Computed values

When Sr2InGa2 (C2/m) is calculated with r2SCAN meta-GGA, the mean atoms-in-molecules (AIM) charge on Sr is 1.31 e, the mean atoms-in-molecules (AIM) charge on In is -0.58 e and the mean atoms-in-molecules (AIM) charge on Ga is -1.02 e.
We ran r2SCAN meta-GGA on Rb2K4Zn2O5 (C2/m) and found that its distance to the convex hull is 0.0 meV atom⁻¹, its cohesion energy is 3.11 eV per atom and its density is 3.39 g/cm3.
We ran r2SCAN meta-GGA on MgAgAu2 (Fm-3m) and found that its imaginary part of the interband dielectric function at 0.5 eV is 52, its imaginary part of the interband dielectric function at 0.75 eV is 18, its imaginary part of the interband dielectric function at 1 eV is 20, its imaginary part of the interband dielectric function at 1.25 eV is 19, its imaginary part of the interband dielectric function at 1.5 eV is 11 and its imaginary part of the interband dielectric function at 2 eV is 8.4.
We ran r2SCAN+rVV10 on Pb2Sn3Se6 (C2/m) and found that its electron occupation of the 4p subshell per selenium atom is 4.5 and its DOS-weighted average of E − E_F over occupied Se 4p states is -2.92 eV.
When an YMn2PN(1 0 0) slab (Cmcm) (7.1 Å film) is calculated with HSE06 hybrid DFT (remark: doubtful: it includes the strain energy of another functional's geometry), the surface energy γ is 1.2 J/m².
We ran r2SCAN with HSE06 band edges on N on O's site in In2MoO6 (P42/mnm) (site 8j at 0.31 0.31 0.35, in the growth that favours it most) and found that its formation energy (charge +3, Fermi level at VBM) is -1.56 eV, its formation energy (charge 0, Fermi level at VBM) is 3.36 eV and its formation energy (charge -1, Fermi level at VBM) is 4.69 eV.
When Sc3BO6 (Pnma) (element: O) is calculated with BSE on r2SCAN, the Bethe-Salpeter exciton binding energy E_b of the first O 1s absorption peak is 1.1 eV and the X-ray linear dichroism (XLD) at the oxygen K edge is 1.52 Mb.
We ran r2SCAN with HSE06 band edges on a native oxygen interstitial in Na2HgO2 (I4/mmm) (in the growth that favours it most) and found that its formation energy (charge +1, Fermi level at VBM) is 2.45 eV, its formation energy (charge 0, Fermi level at VBM) is 2.25 eV, its formation energy (charge -1, Fermi level at VBM) is 3.63 eV and its formation energy (charge -2, Fermi level at VBM) is 5.93 eV.
When ZnSiAsP (I212121) is calculated with r2SCAN meta-GGA (remark: signs depend on the cell's orientation), the ionic contribution to the Pockels coefficient r63 is -0.24 pm/V, the ionic contribution to the Pockels coefficient r41 is -0.21 pm/V and the ionic contribution to the Pockels coefficient r52 is -0.28 pm/V.
We ran r2SCAN+rVV10 on C8H6BrIN2O3 (P-1) and found that its effective electron mass at 19° to the a direction is 1.4 m_0 and its electron mass 2° off the [110] direction is 9.9 m_0.
When a cubic C (110)/cubic Bi12SiO20 (110) junction is calculated with r2SCAN+rVV10, the minimum atom–atom distance between film and substrate is 1.35 Å.
We ran PET-OMAD-S+D3(BJ) (machine-learned potential) on wolframite-type MgWO4 (P2/c) (-0.75% uniaxial strain along [100]) and found that its ΔE vs. the undeformed cell is 0.287 meV atom⁻¹ and its longitudinal stress in uniaxial tension (+) or compression (−) is -1.135 GPa.